Q: What does PET-OMat-S (machine-learned potential) give for Ba3NP (space group Pm-3m)?
A: The conventional cell volume is 162.0 Å³ and the number of atoms in the cell is 5.

Task: estimate the rev-vdW-DF2 result for Ta3WTe2S6 (space group Imm2).
Answer: volume of the unit cell 503.5 Å³ and number of atoms in the cell 24

Task: estimate the r2SCAN result for wurtzite-derived CdGeN2.
Answer: unit cell volume (16 atoms) 209.9 Å³

Task: estimate the r2SCAN result for Ca2WPN5 (space group Pmc21).
Answer: unit cell volume (Z = 4) 428.8 Å³

Task: estimate the Stillinger-Weber (force field) result for ordered Cd0.75Hg0.25Te (space group R3m).
Answer: unit cell volume (hexagonal axes, 24 atoms) 813.8 Å³ and volume per atom 33.91 Å³

Q: What does HSE06 give for ScSbTe (space group P4/nmm)?
A: The conventional cell volume is 150.9 Å³ and the number of formula units Z is 2.

Q: What does r2SCAN give for MnZr3N4 (space group Pm-3m)?
A: The unit cell volume is 94.00 Å³, the number of atoms in the cell is 8 and the volume per atom is 11.75 Å³.

Task: estimate the PW91 result for Hg2SSe (space group P-4m2).
Answer: unit-cell volume 115.4 Å³ and number of formula units Z 1

Q: What does PBEsol give for TlHPbF6 (space group P1) (remark: doubtful)?
A: The volume of the unit cell is 150.0 Å³, the number of formula units Z is 1 and the volume per atom is 16.66 Å³.

Q: What does r²SCAN+rVV10 give for NaPbBiSe3 (space group Imm2)?
A: The unit cell volume (Z = 2) is 325.8 Å³.

Task: estimate the r²SCAN+rVV10 result for LiTl3Te2 (space group Ibam).
Answer: cell volume 760.6 Å³, number of atoms in the cell 24 and volume per atom 31.69 Å³

Q: What does MACE-MPA-0 (machine-learned potential) give for HgMnSSe (space group P3m1) (remark: not the ground state)?
A: The volume of the unit cell is 106.9 Å³ and the number of atoms in the cell is 4.

Q: What does PET-OMat-S (machine-learned potential) give for B4PN3 (space group P-43m)?
A: The unit cell volume is 59.03 Å³ and the number of atoms in the cell is 8.

Task: estimate the MACE-MPA-0 (machine-learned potential) result for MoZn4Cd2 (space group I4/mmm).
Answer: conventional cell volume 253.4 Å³ and number of formula units Z 2

Q: What does r2SCAN give for TlZn3O4 (space group I-42m)?
A: The unit cell volume is 215.4 Å³ and the number of formula units Z is 2.

Task: estimate the MACE-MPA-0 (machine-learned potential) result for TaMo3Ge4Si4 (space group I4mm).
Answer: unit cell volume (24 atoms) 350.0 Å³

Q: What does r2SCAN give for CsHgSbTe3 (space group P21/c)?
A: The cell volume is 948.5 Å³ and the number of formula units Z is 4.

Task: estimate the r2SCAN result for CaCN2 (space group R-3m).
Answer: unit-cell volume (hexagonal axes, 12 atoms) 174.7 Å³ and volume per atom 14.56 Å³

Task: estimate the HSEsol result for Zn2PI (space group I-42d).
Answer: volume of the conventional unit cell (16 atoms) 402.6 Å³

Task: estimate the PET-OMat-S (machine-learned potential) result for MgCdGe2Bi2As2 (space group C2).
Answer: unit-cell volume (16 atoms) 487.7 Å³

Task: estimate the PET-OMat-S (machine-learned potential) result for Mn3Au3O8 (space group R32).
Answer: unit cell volume (hexagonal axes) 560.4 Å³, number of formula units Z 3 and volume per atom 13.34 Å³

Task: estimate the HSE06 result for TaPdRhAl (space group I4/mmm).
Answer: volume of the unit cell 233.1 Å³ and number of formula units Z 4

Q: What does r2SCAN give for Bi4Au2O9 (space group P-421c)?
A: The unit cell volume is 463.2 Å³ and the number of formula units Z is 2.

Q: What does PBEsol give for MgCaS2 (space group R-3m)?
A: The unit cell volume (hexagonal axes) is 237.2 Å³, the number of atoms in the cell is 12 and the volume per atom is 19.77 Å³.